{"formula": "Cu2PtAgIr8", "sg": "Imm2, No. 44", "xc": "PET-OMat-S (machine-learned potential)", "unit cell volume [Å³]": 348.1, "number of atoms in the cell": 24}